Computed values

r2SCAN+rVV10 predicts that the yttrium vanadium sulfide YVS4 (space group No. 2) has a ΔH_f of -1.45 eV atom⁻¹.
r²SCAN predicts that intermetallic CaCu8In3 (space group No. 160) has an ε′(633 nm) of -11 and an imaginary part of the dielectric function at 633 nm of 25.
r²SCAN gives intermetallic LaSc4 (space group No. 87) (remark: metallic, and in good metals electrons carry most of the heat) a K/G of 2.59, a longitudinal wave speed c_L of 4.18 km/s, a sound velocity v_T (shear mode) of 2.11 km/s, a Debye velocity of 2.36 km/s, a Debye temperature T_D of 234 K and a theoretical minimum κ_L of 0.52 W/(m·K).
r²SCAN predicts that the silver gold aluminum fluoride Ag2AuAlF6 (space group No. 12) (at 300 kelvin) has a lattice contribution to the thermal conductivity of 1.6 W/(m·K), an isotopically pure κ_ph of 1.6 W/(m·K), a κ_ph with boundary scattering for 100 nm grains of 1.4 W/(m·K), a thermal diffusivity α (lattice only) of 0.59 mm²/s, a volumetric heat capacity at constant volume of 2.61 MJ/(m³ K) and a heat-capacity-weighted anharmonic phonon linewidth as a percentage of frequency of 6.2.
r2SCAN+rVV10 with HSE06 band edges gives the rhodium(111)/magnesium carbonate (10−14) (calcite structure) interface a barrier height Φ_Bn of 3.03 eV.
r²SCAN predicts that the titanium iridium germanide Ti6Ir5Ge (space group No. 12) has an EFG tensor eigenvalue V_zz for Ge of -12.3 ×10²¹ V/m², an EFG asymmetry (Ge) of 0.14, a magnitude of C_Q(Ge) of 58.3 MHz and a highest NQR transition frequency for Ge of 9.71 MHz.
EAM (force field) gives MoSi2-type Au2Al (+0.8% axial strain in the [110] direction) a lowest zone-centre optic mode frequency (negative when imaginary) of 93.11 cm^-1.
HSE06 predicts that Al1 As3 Ga3 P1 (space group No. 156) (-1% isotropic strain within the (10-10) plane) has a calculated minimum direct band gap of 1.635 eV.